Crystal	Space group	System	expt.	Functional	Remark	Result
BiCs3Br6	Fm-3m	-	-	r²SCAN+rVV10	-	E_f -1.52 eV/atom
AlB2-type HfB2	P6/mmm	-	resistivity 10 μΩ cm	GGA-PBEsol	-	ab-plane electron-phonon resistivity at 300 K 4.407 uOhm cm; c-axis resistivity due to electron-phonon scattering at 300 K 5.535 uOhm cm; electronic mean free path ℓ at 300 K 49.09 nm
tetragonal PbBaO3	-	-	-	PBE0@PBE	-	theoretical E_g 0.92 eV
AlBP2	P-4m2	-	-	GGA-PBEsol	-	lowest zone-center optical phonon frequency (negative if imaginary) 179.7 1/cm
Lu2Ba3O5Te	P4/mmm	-	-	GGA-PBE	-	volume per atom 20.8 Å3/atom
antifluorite K2Se	-	(111) facet, 12.9 Å thick layer	-	PET-OMat-S (machine-learned potential)	-	surface energy σ 0.16 J m⁻²
AlZnLi2	F-43m	-	-	r²SCAN	-	D_calc 3.00 g/cm^3; signed distance to the hull of all other phases (positive above) -9 meV/atom; cohesive energy per atom 2.29 eV/atom; density of states at the Fermi energy 0.23 per eV per atom
DyRh2Sn	I4/mmm	-	-	GGA-PBEsol	-	average linear CTE at 300 K from full quasi-harmonic PBEsol calculations 12.1 10⁻⁶/K; fraction of the positive contribution to thermal expansion canceled by modes with negative Grüneisen parameters at 300 K (PBEsol) 0.0 %
Fe2KCsO4	I-4	-	-	r²SCAN	-	D_calc 4.21 g/cm^3; cohesive energy per atom 4.55 eV/atom
V5K2O10	C2/m	-	-	r²SCAN+U	-	magnetization M 0.41 μB per atom
Cd11Na2	Pm-3	-	-	r²SCAN	-	D_calc 7.20 g/cm^3; signed distance to the hull of all other phases (positive above) -3 meV/atom; cohesive energy per atom 1.17 eV/atom; density of states at the Fermi energy 0.28 per eV per atom
wurtzite BP	-	pressurized to 2 GPa	-	GGA-PBEsol	-	volumetric strain -1.143 %
Li3MoBr6	P-62m	double counting: following, kelvin: 600	-	PBEsol+DMFT at 600 K, paramagnetic	-	paramagnetic DMFT band gap 1.3 eV; largest PM-state long-lived site magnetic moment along one axis calculated with DMFT 2.1 Bohr magnetons; maximum DMFT instantaneous local moment √⟨m_z²⟩ 2.46 Bohr magnetons
Pd3Ni2Na2S6	Immm	-	-	r²SCAN+rVV10	-	D_calc 4.98 g/cm^3; cohesive energy per atom 4.02 eV/atom
1T-TiSe2	P-3m1	two-dimensional (2D) nanosheet, 5-layer slab	-	r²SCAN+D3(BJ)-ATM	-	cleavage energy 0.34 J m⁻²
SnCuPdSb	P3m1	-	-	GGA-PBEsol	without LO-TO splitting	highest-frequency Γ mode without LO–TO splitting 225 1/cm